Calculated properties

At the r2SCAN level, triclinic HfTi₃Se₈ [P1] shows a max. Γ phonon freq. (computed cell) of 275.6 cm⁻¹ and a mixing enthalpy with respect to P21/c HfSe₂ and P21/c TiSe₂ of 9.652 meV/atom.